DFT results

phonons at Γ and the response to a field (r2SCAN+rVV10) gives ScAsTe₃ [Pnma, #62] (temperature: 600, bands: hse06, carriers: holes, doping: 19) a static dielectric constant used in AMSET of 24.2 and an effective POP energy of 11 meV.
phonons at Γ and the response to a field (r2SCAN) predicts that α-PbO2-type GeO2 [Pbcn] (temperature: 300, bands: hse06, carriers: electrons, doping: 19) has a static dielectric constant used in AMSET of 13.0 and an effective POP energy of 84 meV.
phonons at Γ and the response to a field (r2SCAN+rVV10) predicts that CdSb2 [Pna21] has a static dielectric constant used in AMSET of 13.4 and an effective POP energy of 13 meV.
phonons at Γ and the response to a field (r2SCAN+rVV10) gives MgSnAsP [I212121] a static dielectric constant used in AMSET of 11.3 and an effective POP energy of 37 meV.
phonons at Γ and the response to a field (r2SCAN+rVV10) gives BiRhSe [P2₁3, #198] (temperature: 600, carriers: electrons, doping: 19) a static dielectric constant used in AMSET of 34.6 and an effective POP energy of 20 meV.
phonons at Γ and the response to a field (r2SCAN+rVV10) gives tin monosulfide [Ama2, #40] (temperature: 600, bands: hse06, carriers: holes, doping: 19) a static dielectric constant used in AMSET of 77.5 and an effective POP energy of 31 meV.
phonons at Γ and the response to a field (r2SCAN+rVV10) gives Bi₂SeS₂ [R3̄m, #166] (temperature: 900, carriers: holes, doping: 19) a static dielectric constant used in AMSET of 58.1 and an effective POP energy of 26 meV.
phonons at Γ and the response to a field (r2SCAN+rVV10) gives PoSe₂ [P3̄m1, #164] (temperature: 600, bands: hse06, carriers: holes, doping: 19) a static dielectric constant used in AMSET of 74.9 and an effective POP energy of 21 meV.